Calculated properties

Within HSE, monoclinic K₃TlPa₂Se₆ [C2/m] is found to have a computed electronic band gap of 1.87 eV.
cubic FePdRhGe [F4̄3m] was studied in PBEsol+DMFT, where its highest long-lived on-site d-electron moment in the paramagnetic (PM) phase equals 2.713 μB and its instantaneous d-shell moment (maximum over sites) equals 2.851 μB.
Within r²SCAN, cubic Sr₃Ag₄Al₄ [I4̄3m] is found to have a bare intraband plasma frequency ħω_p of 2.58 eV, an energy of the lowest plasmon mode of 10.53 eV, a −ε1/ε2 at 633 nm of 0.19, an αs (opaque sample) of 41 %, a light transmittance τv of a 10 nm layer of 24 % and a ⟨ε2^inter⟩ (800–2500 nm) of 33.
Within r2SCAN+rVV10, P63/mmc Ru(0001) on Pnma BaBr2(001) is found to have a minimum interfacial distance of 2.65 angstrom and an interfacial dipole energy of 1.80 eV.
cubic IrPdZnIn [F4̄3m] was studied in r²SCAN, where its wavelength of the reflectance dip equals 650 nm and its reflectivity at the dip equals 55 %.
The (Ti_{Mg}–N_{O}) defect complex in periclase (magnesium oxide) was studied in HSE, where its defect magnetic moment μ in the q = +2 state equals 1 μB, its defect magnetic moment μ in the q = +1 state equals 0 μB, its defect magnetic moment μ in the q = 0 state equals 1 μB and its defect magnetic moment μ in the q = -1 state equals 2 μB.
VRh [Cmmm] (+0.8% uniaxial strain along [001]) was studied in HSE (remark: without LO-TO splitting), where its highest Γ-point phonon frequency equals 366 cm-1.
KCuSe [Cmcm] (on the lattice of KCuS) was studied in GGA-PBEsol, where its computed minimum vertical band gap equals 1.653 eV.